{"compound": "YCo4Ni", "space_group": "P-6m2", "method": "SevenNet-0 (machine-learned potential)", "unit cell volume (Z = 1) [Å³]": 82.96, "volume per atom [Å³]": 13.83}